Calculated properties

compound  space group  system  theory  remark  formation energy with Fermi level in mid gap [eV]
PbAs2O6  P-31m  native oxygen interstitial (O_i), in the growth limit that most favours this defect  r2SCAN with HSE06 band edges  -  2.78
LaCuSe2  P21/c  La on Cu's site, in the growth that favours it most  r2SCAN with HSE06 band edges  -  3.55
Sr2MgH6  P-3m1  native hydrogen interstitial (H_i), in equilibrium with the competing phases the host would decompose into  r2SCAN with HSE06 band edges  -  1.35
YCo3O6  C2/m  cobalt on the yttrium site (Co_Y), in equilibrium with the competing phases the host would decompose into  r2SCAN with HSE06 band edges  further charges may be stable  1.40
Ba2SiSe4  P21/m  vacant barium site (Va_Ba), Wyck. 2e, frac. coords 0.3 0.25 0.58, defect's lowest-energy growth limit  r2SCAN+rVV10 with HSE06 band edges  -  -0.20
Nb3Sb2Te5  I-43m  substitutional selenium on the tellurium site (Se_Te), Wyckoff 8c, x = 0.34, y = 0.34, z = 0.34, in the chemical potential limit that most favors the defect  r2SCAN with HSE06 band edges  -  0.48
Mg3ZrTi2N6  C2/m  vacant nitrogen site (Va_N), lattice site 8j, frac. coords. 0.25 0.17 0.27, grown under conditions where the defect forms most readily  r2SCAN with HSE06 band edges  further charges may be stable; By its imaginary polar vibration the perfect crystal would distort at 0 K, and these numbers are for the undistorted form  -0.74
YScO2(O2)  Cm  vacant oxygen site (Va_O), Wyckoff position 2a at (0.33, 0, 0.1), chemical potentials set by the host's decomposition phases  r2SCAN with HSE06 band edges  -  0.11
CuInHfS4  Imma  substitutional cobalt on the hafnium site (Co_Hf), in the growth limit that most favours this defect  r2SCAN with HSE06 band edges  -  0.95
AgNb3O8  Ibam  native oxygen interstitial (O_i), in equilibrium with the competing phases the host would decompose into  r2SCAN with HSE06 band edges  further charges may be stable  1.91
Ca5ZnO6  C2/m  hydrogen interstitial defect (H_i), in the growth limit that most favours this defect  r2SCAN with HSE06 band edges  -  0.81
Rb2AgNbS4  Fddd  S vacancy, in the growth that favours it most  r2SCAN+rVV10 with HSE06 band edges  further charges may be stable  2.71
Sb2(SO4)3  P21/c  substitutional carbon on the oxygen site (C_O), Wyck. 4e, frac. coords 0.16 0.56 0.4, defect's lowest-energy growth limit  r2SCAN with HSE06 band edges  further charges may be stable  4.23
GaS  P-6m2  substitutional bromine on the sulfur site (Br_S), 2i site at (2/3, 1/3, 0.15), under the growth conditions most favorable for the defect  r2SCAN+rVV10 with HSE06 band edges  -  1.06
LiHo3Ge2O8F2  C2/c  vacant fluorine site (Va_F), in the growth limit that most favours this defect  r2SCAN with HSE06 band edges  further charges may be stable  0.57
LiGeBO4  I-4  substitutional fluorine on the oxygen site (F_O), in the growth limit that most favours this defect  r2SCAN with HSE06 band edges  further charges may be stable  1.14
LiBaAs  P-6m2  native barium interstitial (Ba_i), in the growth limit that most favours this defect  r2SCAN+rVV10 with HSE06 band edges  further charges may be stable  2.34
SrCaSn  Pnma  native calcium interstitial (Ca_i), in the growth limit that most favours this defect  r2SCAN with HSE06 band edges  further charges may be stable  1.76
Ba3Sr4O7  Immm  Ba vacancy, site 4i at 0 0 0.15, in the growth that favours it most  r2SCAN with HSE06 band edges  further charges may be stable  0.28
RbSmO2  R-3m  O vacancy, in the growth that favours it most  r2SCAN with HSE06 band edges  further charges may be stable  0.72
Ba3Si4P6  P21/m  substitutional arsenic on the phosphorus site (As_P), Wyck. 2e, frac. coords 0.1 0.25 0.41, defect's lowest-energy growth limit  r2SCAN with HSE06 band edges  -  0.00
Zn2TeSe  P-4m2  substitutional aluminum on the zinc site (Al_Zn), in the growth limit that most favours this defect  r2SCAN+rVV10 with HSE06 band edges  -  0.09
kesterite Cu2ZnGeTe4  -  substitutional aluminum on the germanium site (Al_Ge), in the growth limit that most favours this defect  r2SCAN+rVV10 with HSE06 band edges  -  0.08
GaAlSb2  P-4m2  substitutional oxygen on the antimony site (O_Sb), in the growth limit that most favours this defect  r2SCAN+rVV10 with HSE06 band edges  further charges may be stable  3.25